{"compound": "baddeleyite-structured HfO2(001) with an Au(001) overlayer", "method": "r2SCAN+rVV10", "equilibrium interfacial distance d0 [Å]": 2.05}
{"compound": "orthorhombic YPdPtAu", "space_group": "Pmmm", "method": "r2SCAN", "single-crystal elastic constant C11 [GPa]": 213, "single-crystal elastic constant C12 [GPa]": 126, "single-crystal elastic constant C13 [GPa]": 124, "single-crystal elastic constant C22 [GPa]": 205, "single-crystal elastic constant C23 [GPa]": 119, "single-crystal elastic constant C33 [GPa]": 208}
{"compound": "monoclinic K2CdZn2O4", "space_group": "C2/m", "method": "r2SCAN", "electric field gradient (EFG) Vzz at potassium nuclei [×10²¹ V/m²]": 1.22, "ηQ(K)": 0.60, "magnitude of the K quadrupole coupling constant [MHz]": 1.78, "highest K NQR frequency [MHz]": 0.944, "electric field gradient (EFG) Vzz at cadmium nuclei [×10²¹ V/m²]": 24.4, "ηQ(Cd)": 0.18}
{"compound": "monoclinic Sb2AsS2", "space_group": "C2/m", "system": "conduction electrons", "method": "r2SCAN + SOC", "remark": "The undoped crystal's own electrons and holes change the coefficient by 10 μV/K or more up to 10¹⁸ per cm³ at 600 K and up to 10¹⁹ at 900 K, and the second set's often at heavier doping and lower temperature too. Those values hang on the gap, and on giving electrons and holes the same relaxation time. r2SCAN usually makes a gap too narrow. HSE06 gives these bands a gap of 0.59 eV", "(S²σ/τ)_max at room temperature subject to abs(S) ≥ 100 μV/K [×10¹⁰ W/(m K² s)]": 4.9, "(S²σ/τ)_max at T = 600 K subject to abs(S) ≥ 100 μV/K [×10¹⁰ W/(m K² s)]": 16, "(S²σ/τ)_max at T = 900 K subject to abs(S) ≥ 100 μV/K [×10¹⁰ W/(m K² s)]": 54}